DFT results

crystal, space group, functional, electronic heat capacity coefficient γ [mJ/(mol K²)]
Ti2NbRh3, "P4/mmm, No. 123", PBEsol+DMFT, 19.326